Calculated properties

1. tetragonal CaGa2GeN4 (space group I-42m, no. 121): HSE06 cell volume V 199.0 Å³, number of atoms in the cell 16
2. orthorhombic Rb2NaGeBr5 (space group Cmc2_1, no. 36): r²SCAN+rVV10 cell volume V 1189 Å³, number of atoms in the cell 36
3. Hf2TiS3Se3 (space group P3m1): optB88-vdW cell volume V (Z = 1) 204.6 Å³
4. tetragonal Sr2Cu4GeP3 (space group P-4m2, no. 115): r2SCAN cell volume V 170.8 Å³, number of formula units Z 1
5. orthorhombic VMoPt4 (space group Pmmm, no. 47): PET-OMat-S (machine-learned potential) cell volume V 90.24 Å³, number of formula units Z 1
6. Cs2AgCaF6 (space group P4/mmm): r2SCAN cell volume V (10 atoms) 179.5 Å³
7. cubic Fr2LiSmI6 (space group Fm-3m, no. 225): r²SCAN+rVV10 cell volume V (40 atoms) 1720 Å³
8. monoclinic Rb2CrVS4 (space group C2/c, no. 15): r²SCAN+rVV10 cell volume V 862.7 Å³, number of formula units Z 4, volume per atom 26.96 Å³
9. NaLiTaNbO6 (space group R3): PBE cell volume V (hexagonal axes) 352.4 Å³, number of atoms in the cell 30
10. BaAuSb (space group P63/mmc): PBEsol cell volume V 180.0 Å³, number of atoms in the cell 6
11. cubic AcVO3 (space group Pm-3m, no. 221): r2SCAN cell volume V (5 atoms) 62.15 Å³, volume per atom 12.43 Å³
12. orthorhombic indium antimonide (InSb) (space group Cmcm, no. 63): LDA cell volume V 649.9 Å³, number of formula units Z 12
13. orthorhombic YVNi2Sn2 (space group Pmn2_1, no. 31): r2SCAN cell volume V 225.8 Å³, number of formula units Z 2, volume per atom 18.82 Å³
14. rock-salt MgSe (space group Fm-3m): r2SCAN cell volume V (8 atoms) 163.1 Å³
15. hexagonal Li3Pt4Al (space group P-6m2, no. 187): r2SCAN cell volume V 109.8 Å³, number of atoms in the cell 8
16. monoclinic AgAuSn2 (space group P2_1/m, no. 11): r2SCAN cell volume V 178.2 Å³, number of formula units Z 2, volume per atom 22.28 Å³
17. tetragonal SrNi2Ga2 (space group I4/mmm, no. 139): SevenNet-0 (machine-learned potential) cell volume V 188.2 Å³, number of atoms in the cell 10, volume per atom 18.82 Å³
18. hexagonal LaGa2 (space group P6/mmm, no. 191): r2SCAN cell volume V (3 atoms) 71.70 Å³, volume per atom 23.90 Å³
19. EuMn6Sn4Ge2 (space group P6/mmm): PBE+U cell volume V (13 atoms) 222.2 Å³
20. monoclinic SiTeS (space group P2_1/c, no. 14): r2SCAN cell volume V 376.0 Å³, number of atoms in the cell 12
21. rhombohedral Y3ScO6 (space group R-3, no. 148): r2SCAN cell volume V (hexagonal axes) 846.0 Å³, number of atoms in the cell 60
22. Ba2CuAu (space group R3m): TM (remark: doubtful: the cell isn't fully relaxed) cell volume V (hexagonal axes, Z = 3) 436.3 Å³, volume per atom 36.36 Å³
23. orthorhombic HfTiCSi (space group Pmn2_1, no. 31): PBEsol cell volume V 107.9 Å³, number of formula units Z 2, volume per atom 13.49 Å³
24. BaAgZn2Ga (space group Imm2): HSEsol+SOC cell volume V 222.2 Å³, number of formula units Z 2
25. AgMnZnAsTe4 (space group I-4): BEEF-vdW cell volume V (Z = 2) 531.6 Å³
26. hexagonal Mo2CBi2 (space group P6_3/mmc, no. 194): r2SCAN cell volume V 206.2 Å³, number of formula units Z 2
27. trigonal titanium dioxide (TiO2) (space group P-3m1, no. 164): r2SCAN cell volume V (12 atoms) 125.2 Å³
28. orthorhombic Co3Cu2 (space group Immm, no. 71): MACE-MPA-0 (machine-learned potential) cell volume V (10 atoms) 113.6 Å³
29. tetragonal BaCuTeF (space group P4/nmm, no. 129): PET-MAD-S 1.6 (machine-learned potential) cell volume V (Z = 2) 183.0 Å³, volume per atom 22.88 Å³
30. trigonal GaAl3N2P2 (space group P3m1, no. 156): r2SCAN cell volume V 122.6 Å³, number of formula units Z 1
31. monoclinic Zr2PtCo (space group P2_1/m, no. 11): MACE-MPA-0 (machine-learned potential) cell volume V (8 atoms) 143.1 Å³
32. orthorhombic MoAl3Cu2 (space group Imm2, no. 44): HSE06 cell volume V 167.2 Å³, number of atoms in the cell 12